First-principles data

Ba2NiRhF [R3m] | r2SCAN+rVV10 | net moment: 0.0 μB per atom
NaNbSi2O7·3H2O [Cc] | r2SCAN meta-GGA | net moment: 0.0 μB per atom